Formula, Symmetry, Theory, Remark, Total spin moment [μB per formula unit]
orthorhombic V4Fe4CO, "Pmmm, No. 47", PBEsol, doubtful; another spin order may be lower, 3.06
monoclinic FePdSb6, "C2/m, No. 12", PBE, -, 0.00
monoclinic Rh3SbTe5, "Pm, No. 6", r2SCAN+rVV10, -, 0.00
tetragonal CuGaGe2P4, "P-42m, No. 111", r²SCAN, -, 0.00
tetragonal ThPb, "P4/mmm, No. 123", r²SCAN, -, 0.00
orthorhombic Ba3Au4Ga4, "Immm, No. 71", r²SCAN, -, 0.00
VHfTaO6, P42nm, r²SCAN, other calculations of this phase find no net moment, 2.00
hexagonal Ba3ZrRu2O9, "P63/mmc, No. 194", r²SCAN, -, 2.01
orthorhombic LiIn2I3, "Pnma, No. 62", r2SCAN+rVV10, -, 0.00
rhombohedral AlBiFe2O6, "R3, No. 146", revTPSS, -, 0.00
orthorhombic Sr5PtIn2, "Pbam, No. 55", r²SCAN, -, 0.63
Ni5V2O10F2, P1, r2SCAN+rVV10, -, 0.00
orthorhombic KSc8B12, "Pmma, No. 51", r2SCAN+rVV10, -, 0.00
tetragonal KScOF2, "P4/mmm, No. 123", r2SCAN+rVV10, -, 0.00
CoPtCu5, R3m, HSE06, another spin order may be lower, 2.17
hexagonal NbVPd6, "P-6m2, No. 187", LDA, another spin order may be lower, 1.18
rhombohedral Th3PaO8, "R-3m, No. 166", r²SCAN, -, 1.00
orthorhombic RbAg3In2, "Cmcm, No. 63", r²SCAN, -, 0.00
IrCo5Ag2, Amm2, LDA, another spin order may be lower, 9.17
GaSiTe, R-3m, r²SCAN, -, 0.00
monoclinic Cu2VI5, "Cm, No. 8", r²SCAN, the magnetic order is undecided, 2.09
orthorhombic SrCuO2, -, r2SCAN+U+rVV10, -, 0.00
trigonal VMo2TaTe8, "P3m1, No. 156", r²SCAN, another spin order may be lower, 1.71
SnSb2Te4, R-3m, vdW-DF3-opt2, -, 0.00
rhombohedral Na2LiPuBr6, "R3, No. 146", r2SCAN+rVV10, -, 5.0
tetragonal KLiAu, "P4/nmm, No. 129", PBEsol, -, 0.00
rhombohedral Cs2NaCoF6, "R-3m, No. 166", PBE0, other calculations of this phase find no net moment, 2.0
cubic TmLuPtAu, "F-43m, No. 216", PBE, 4f moments left out, 0.00
orthorhombic FeCo2Ni4Au, "Pmm2, No. 25", PBE, another spin order may be lower, 8.31
tetragonal ZrVNi2Si4, "P4mm, No. 99", PBEsol+SOC, another spin order may be lower, 0.57
orthorhombic NaV2O5, "Pmn21, No. 31", r2SCAN+U, -, 0.00
orthorhombic LuTeI, "Pmmn, No. 59", r2SCAN+rVV10, -, 0.00